Computed values

ikunolite (Bi4S3) (R-3m, no. 166) by PET-OMAD-S (machine-learned potential) -> lowest optical phonon at the zone centre (negative if imaginary) 28.28 cm⁻¹, mean linear thermal expansion coefficient at 300 K 9.118 10⁻⁶/K, mean Grüneisen parameter at 300 K 0.726, heat capacity at constant pressure at 300 K 170.24 J/(mol K), entropy at 298.15 K 316.19 J/(mol K)
Ba2 Ca1 O6 Se1 (Fm-3m, no. 225) by PBEsol -> lowest optical phonon at the zone centre (negative if imaginary) 111.8 cm⁻¹, mean linear thermal expansion coefficient at 300 K 11.08 10⁻⁶/K, mean Grüneisen parameter at 300 K 1.681, heat capacity at constant pressure at 300 K 202.6 J/(mol K), entropy at 298.15 K 222.6 J/(mol K)
Ag1 Sc1 Se2 (P-3m1, no. 164) by PBEsol -> lowest optical phonon at the zone centre (negative if imaginary) 63.38 cm⁻¹, mean linear thermal expansion coefficient at 300 K 17.83 10⁻⁶/K, thermal expansion coefficient across the c axis at 300 K 15.10 10⁻⁶/K, thermal expansion coefficient along the c axis at 300 K 23.30 10⁻⁶/K, mean Grüneisen parameter at 300 K 2.112, heat capacity at constant pressure at 300 K 99.08 J/(mol K)
B3 V1 (R-3m, no. 166) by PET-OMAD-S (machine-learned potential) -> lowest optical phonon at the zone centre (negative if imaginary) 327.5 cm⁻¹, mean linear thermal expansion coefficient at 300 K 2.161 10⁻⁶/K, mean Grüneisen parameter at 300 K 0.499, heat capacity at constant pressure at 300 K 57.64 J/(mol K), entropy at 298.15 K 37.220 J/(mol K)
NiAs-type IrSn by PET-OMAD-S (machine-learned potential) -> lowest optical phonon at the zone centre (negative if imaginary) 107.0 cm⁻¹, mean linear thermal expansion coefficient at 300 K 8.196 10⁻⁶/K, thermal expansion coefficient across the c axis at 300 K 8.516 10⁻⁶/K, thermal expansion coefficient along the c axis at 300 K 7.554 10⁻⁶/K, mean Grüneisen parameter at 300 K 1.923, heat capacity at constant pressure at 300 K 48.80 J/(mol K)
Cr2 Ta1 W1 (Fm-3m, no. 225) by PET-OMAD-S (machine-learned potential) -> lowest optical phonon at the zone centre (negative if imaginary) 170.8 cm⁻¹, mean linear thermal expansion coefficient at 300 K 6.286 10⁻⁶/K, mean Grüneisen parameter at 300 K 1.683, heat capacity at constant pressure at 300 K 92.32 J/(mol K), entropy at 298.15 K 113.44 J/(mol K)
As3 Be4 Cs1 (P4/mmm, no. 123) by r2SCAN -> lowest optical phonon at the zone centre (negative if imaginary) 63.61 cm⁻¹, mean linear thermal expansion coefficient at 300 K 15.90 10⁻⁶/K, thermal expansion coefficient across the c axis at 300 K 14.07 10⁻⁶/K, thermal expansion coefficient along the c axis at 300 K 19.57 10⁻⁶/K, mean Grüneisen parameter at 300 K 1.249, heat capacity at constant pressure at 300 K 173.52 J/(mol K)
Au2 Sn1 (I4/mmm, no. 139) by PET-OMAD-S (machine-learned potential) -> lowest optical phonon at the zone centre (negative if imaginary) 75.78 cm⁻¹, mean linear thermal expansion coefficient at 300 K 22.37 10⁻⁶/K, thermal expansion coefficient across the c axis at 300 K 33.23 10⁻⁶/K, thermal expansion coefficient along the c axis at 300 K 0.653 10⁻⁶/K, mean Grüneisen parameter at 300 K 3.209, heat capacity at constant pressure at 300 K 78.54 J/(mol K)